First-principles data

With DFT-r2SCAN, we obtain for the (110) surface of Co23B6 (Fm-3m) (ending in Co over 4 Co and, on the other side, ending in Co9B2 over Co) an average surface formation energy of 2.64 J m-2 and an average isotropic surface stress (positive = tensile) of 1.5 N/m.
Calculations on the (132) surface of MgZn2S3 (Imm2) (ending in MgZn2S3 over MgZn2S3) with DFT-r2SCAN yield an average surface formation energy of 0.58 J m-2 and an average isotropic surface stress (positive = tensile) of 0.1 N/m.
Calculations on HfFeSi2(010) surface (Immm) (Si-terminated, with Hf2Fe3 beneath and, on the other side, HfSi4-terminated, with Si beneath) with DFT-r2SCAN yield an average surface formation energy of 2.16 J m-2 and an average isotropic surface stress (positive = tensile) of 2.7 N/m.
Calculations on HoMn2Ge2(001) surface (I4/mmm) (Ho-terminated, with Ge and 2 Mn beneath and, on the other side, Ge-terminated, with 2 Mn beneath) with DFT-r2SCAN yield an average surface formation energy of 1.49 J m-2 and an average isotropic surface stress (positive = tensile) of -0.2 N/m.
Calculations on MgSi2B12(101) surface (Pnma) (B-terminated, with SiB3 beneath and, on the other side, B-terminated, with SiB3, Mg, 2 B, 2 B, B, SiB3, Mg, 3 B, Si, B, 2 B, 2 B, 3 B and Si beneath) with DFT-r2SCAN yield an average surface formation energy of 2.88 J m-2 and an average isotropic surface stress (positive = tensile) of 0.4 N/m.
With DFT-r2SCAN, we obtain for Zr6CO(10-10) surface (P-31c) (Zr4O2-terminated, with Zr4C beneath and, on the other side, Zr4C-terminated, with Zr4C beneath) an average surface formation energy of 1.95 J m-2 and an average isotropic surface stress (positive = tensile) of 1.8 N/m.
Calculations on CsCl-type TiRu(111) surface (Ru-terminated, with Ti beneath and, on the other side, Ti-terminated, with Ru beneath) with DFT-r2SCAN yield an average surface formation energy of 3.12 J m-2 and an average isotropic surface stress (positive = tensile) of 2.2 N/m.
With DFT-r2SCAN, we obtain for CaFe4Al8(101) surface (I4/mmm) (terminated by half a layer of Al, with Al and Fe2Al2 beneath and, on the other side, terminated by half a layer of Al, with CaFe2Al2 beneath) an average surface formation energy of 1.69 J m-2 and an average isotropic surface stress (positive = tensile) of 0.4 N/m.
With DFT-r2SCAN, we obtain for ScZr6In(101) surface (P4/mmm) (terminated by half a layer of Zr, with ZrIn beneath and, on the other side, terminated by half a layer of Zr, with ScZr beneath) an average surface formation energy of 1.76 J m-2 and an average isotropic surface stress (positive = tensile) of 1.5 N/m.
With DFT-r2SCAN, we obtain for SrPtAuAl5(011) surface (Imm2) (Al-terminated, with Au beneath and, on the other side, Sr-terminated, with Al and Pt beneath) an average surface formation energy of 1.36 J m-2 and an average isotropic surface stress (positive = tensile) of 1.0 N/m.
Calculations on the (100) surface of antiperovskite Mn3NiN (Pm-3m) (ending in Mn2N over MnNi and, on the other side, ending in MnNi over Mn2N) with DFT-r2SCAN yield an average surface formation energy of 1.49 J m-2 and an average isotropic surface stress (positive = tensile) of 1.8 N/m.
With DFT-r2SCAN, we obtain for Sc5RuGa4(100) surface (P4/mmm) (RuGa4-terminated, with 5 Sc beneath and, on the other side, terminated by 5 Sc, with RuGa4 beneath) an average surface formation energy of 1.80 J m-2 and an average isotropic surface stress (positive = tensile) of 1.1 N/m.